Calculated properties

* CrNi2Si3 [Pmc21]: r²SCAN unscreened plasma energy of free electrons 3.32 eV, least unscreened plasma energy over polarisations 1.86 eV, lowest plasmon 20.98 eV, sunlight absorbed by an opaque piece 52 %, daylight through a 10 nm film 26 %, width of hyperbolic range 0.17 eV
* Zr2GaTe [Cmcm]: r2SCAN+rVV10 unscreened plasma energy of free electrons 3.03 eV, least unscreened plasma energy over polarisations 2.21 eV, lowest plasmon 17.15 eV, sunlight absorbed by an opaque piece 53 %, daylight through a 10 nm film 33 %, width of hyperbolic range 0.00 eV
* Ag2Au3Sn2 [P-1]: r²SCAN unscreened plasma energy of free electrons 5.99 eV, least unscreened plasma energy over polarisations 5.48 eV, lowest plasmon 10.76 eV, plasmonic quality −ε1/ε2 at 633 nm 0.47, sunlight absorbed by an opaque piece 30 %, daylight through a 10 nm film 20 %
* RhO2 [P42/mnm]: r²SCAN unscreened plasma energy of free electrons 3.11 eV, least unscreened plasma energy over polarisations 2.93 eV, lowest plasmon 10.09 eV, sunlight absorbed by an opaque piece 64 %, daylight through a 10 nm film 58 %, width of hyperbolic range 0.00 eV
* La4SiTe2Se [P2/m]: r2SCAN+rVV10 unscreened plasma energy of free electrons 3.21 eV, least unscreened plasma energy over polarisations 2.82 eV, lowest plasmon 1.22 eV, width of clear window above plasmon 0.00 eV, sunlight absorbed by an opaque piece 64 %, daylight through a 10 nm film 56 %
* Pd3AgZn4 [Pmmm]: r²SCAN unscreened plasma energy of free electrons 7.19 eV, least unscreened plasma energy over polarisations 6.21 eV, plasmonic quality −ε1/ε2 at 633 nm 1.8, sunlight absorbed by an opaque piece 24 %, daylight through a 10 nm film 48 %, width of hyperbolic range 0.00 eV
* YPd4Ge2 [P42/mnm]: r²SCAN unscreened plasma energy of free electrons 3.92 eV, least unscreened plasma energy over polarisations 3.57 eV, lowest plasmon 14.37 eV, plasmonic quality −ε1/ε2 at 633 nm 0.54, sunlight absorbed by an opaque piece 37 %, daylight through a 10 nm film 32 %
* MgPt6B3 [Cm]: r²SCAN unscreened plasma energy of free electrons 3.49 eV, least unscreened plasma energy over polarisations 2.66 eV, lowest plasmon 16.89 eV, plasmonic quality −ε1/ε2 at 633 nm 0.20, sunlight absorbed by an opaque piece 39 %, daylight through a 10 nm film 22 %